Simulation summary

Crystal	Symmetry	Theory	Formation energy per atom [eV per atom]
rhombohedral MgFeGeP<sub>3</sub>O<sub>12</sub>	R3c, rhombohedral	r2SCAN+U	-2.4